First-principles data

rhombohedral Al3Pd4Zr in No. 166 was studied in PET-OMat-S (machine-learned potential) (remark: without LO-TO splitting), where its maximum zone-center phonon frequency (no LO-TO splitting) equals 328 1/cm.

monoclinic N2Te3O2 in No. 15 was studied in r2SCAN+D3(BJ) (remark: without LO-TO splitting), where its maximum zone-center phonon frequency (no LO-TO splitting) equals 846 1/cm.

Within r2SCAN+D3(BJ), Lu4S3O4 in Amm2 (remark: without LO-TO splitting) is found to have a maximum zone-center phonon frequency (no LO-TO splitting) of 587 1/cm.

orthorhombic MgSiAsP in No. 24 was studied in r2SCANh (remark: without LO-TO splitting), where its maximum zone-center phonon frequency (no LO-TO splitting) equals 473 1/cm.

Within DFT-r2SCAN, tetragonal ordered Mg0.25Zn0.75S in No. 121 (remark: without LO-TO splitting) is found to have a maximum zone-center phonon frequency (no LO-TO splitting) of 369 1/cm.

Within DFT-r2SCAN, monoclinic BiLaSrBaO6 in No. 7 (remark: without LO-TO splitting) is found to have a maximum zone-center phonon frequency (no LO-TO splitting) of 596 1/cm.

Within MACE-MPA-0 (machine-learned potential), tetragonal MgMn2Ti in No. 123 (remark: without LO-TO splitting) is found to have a maximum zone-center phonon frequency (no LO-TO splitting) of 309 1/cm.

Within r2SCAN+U, monoclinic V5RbS8 in No. 8 (remark: without LO-TO splitting) is found to have a maximum zone-center phonon frequency (no LO-TO splitting) of 395 1/cm.

Within DFT-r2SCAN, orthorhombic Hf2BiNaO6 in No. 44 (-2% uniaxial strain along [001]) (remark: without LO-TO splitting) is found to have a maximum zone-center phonon frequency (no LO-TO splitting) of 804 1/cm.

monoclinic CdGe2Cl6 in No. 12 was studied in r2SCAN+rVV10 (remark: without LO-TO splitting), where its maximum zone-center phonon frequency (no LO-TO splitting) equals 260 1/cm.

Within DFT-PBEsol, monoclinic AcLaLi4K2As4 in No. 12 (+1% biaxial strain in the (001) plane, other dimensions held) (remark: without LO-TO splitting) is found to have a maximum zone-center phonon frequency (no LO-TO splitting) of 383 1/cm.

Within DFT-PBEsol, β-strontium carbodiimide in No. 166 (remark: without LO-TO splitting) is found to have a maximum zone-center phonon frequency (no LO-TO splitting) of 2045 1/cm.

Within DFT-HSE06, tetragonal Al2CuHf in No. 123 (remark: without LO-TO splitting) is found to have a maximum zone-center phonon frequency (no LO-TO splitting) of 340 1/cm.

Within r2SCAN+rVV10, FeGa2S4 in P-3m1 (remark: without LO-TO splitting) is found to have a maximum zone-center phonon frequency (no LO-TO splitting) of 450 1/cm.

Within MACE-MPA-0 (machine-learned potential), orthorhombic YBa in No. 65 (remark: without LO-TO splitting) is found to have a maximum zone-center phonon frequency (no LO-TO splitting) of 82 1/cm.

Within DFT-PBEsol, MgCd4Se2Te3 in Cm (remark: without LO-TO splitting) is found to have a maximum zone-center phonon frequency (no LO-TO splitting) of 280 1/cm.

Within DFT-r2SCAN, trigonal PbGe3C2 in No. 156 (at 5 GPa) (remark: without LO-TO splitting) is found to have a maximum zone-center phonon frequency (no LO-TO splitting) of 695 1/cm.

Within PET-OMat-S (machine-learned potential), rhombohedral Zn3Al in No. 166 (+3% biaxial strain in the (0001) plane, other dimensions held) (remark: without LO-TO splitting) is found to have a maximum zone-center phonon frequency (no LO-TO splitting) of 222 1/cm.

Within BEEF-vdW, ScAl2N3 in I-4m2 (remark: without LO-TO splitting) is found to have a maximum zone-center phonon frequency (no LO-TO splitting) of 736 1/cm.

tetragonal Mg4PbSeTe4 in No. 139 (at 2 GPa) was studied in DFT-PBEsol (remark: without LO-TO splitting), where its maximum zone-center phonon frequency (no LO-TO splitting) equals 230 1/cm.

Within PET-OMAD-S (machine-learned potential), tetragonal Al2RhRu in No. 123 (remark: without LO-TO splitting) is found to have a maximum zone-center phonon frequency (no LO-TO splitting) of 346 1/cm.

triclinic Pb2HF10P in No. 2 was studied in r2SCAN+rVV10 (remark: without LO-TO splitting), where its maximum zone-center phonon frequency (no LO-TO splitting) equals 1472 1/cm.

Within DFT-r2SCAN, Ba4Cu3SnO9 in Pm-3n (remark: without LO-TO splitting) is found to have a maximum zone-center phonon frequency (no LO-TO splitting) of 668 1/cm.

monoclinic NbTaSr2F14 in No. 6 (+0.75% biaxial strain in the (001) plane) was studied in DFT-PBEsol (remark: without LO-TO splitting), where its maximum zone-center phonon frequency (no LO-TO splitting) equals 645 1/cm.